Simulation summary

Task: estimate the DFT-PBEsol result for GaSrSiH (space group No. 156).
Answer: cell volume (4 atoms) 73.08 Å³

Task: estimate the r²SCAN+rVV10 result for CsRbAgBi (space group Ama2).
Answer: cell volume 651.0 Å³ and number of atoms in the cell 16

Task: estimate the DFT-r2SCAN result for LaPd₃Sn intermetallic (space group No. 74).
Answer: cell volume 423.0 Å³ and number of atoms in the cell 20

Q: What does DFT-r2SCAN give for Pb₂SSe (space group No. 141)?
A: The cell volume is 449.4 Å³ and the number of formula units Z is 4.